First-principles data

compound  symmetry  case  method  result
Li2Na2B2O5  Cmcm  -  r2SCAN meta-GGA  static dielectric constant 6
ZrSr2O4  Pbam  niobium atom occupying a zirconium lattice site (Nb_Zr)  r²SCAN with HSE06 band edges  photoluminescence linewidth at 300 K for recombination of a valence-band hole with the defect in charge state 0 0.72 eV